Ti2HoKO6 (Cmmm) was studied in r²SCAN, where its volume of the unit cell equals 455.2 Å³ and its number of atoms in the cell equals 40.
Within r²SCAN, NaLuMgCN2F4 (Pnma) is found to have a unit cell volume (40 atoms) of 560.0 Å³.
Within HSE, Cu2ZnGeTe4 (I-42m) is found to have a unit-cell volume (Z = 2) of 440.1 Å³.
In2Ni3Sb (P6/mmm) was studied in r²SCAN, where its conventional cell volume (Z = 4) equals 411.1 Å³ and its volume per atom equals 17.13 Å³.
CaLiSiPN4 (I-4) was studied in r2SCAN+rVV10, where its unit cell volume (16 atoms) equals 170.7 Å³.
NiPt2Fe (P4/mmm) was studied in GGA-PBEsol, where its unit cell volume equals 52.72 Å³, its number of atoms in the cell equals 4 and its volume per atom equals 13.18 Å³.
Mg2HgS2Se (P3m1) was studied in MACE-MPA-0 (machine-learned potential), where its volume of the conventional unit cell (Z = 1) equals 154.6 Å³.
Within r²SCAN, AlMg6Ca (Amm2) is found to have a unit cell volume (Z = 2) of 381.0 Å³ and a volume per atom of 23.81 Å³.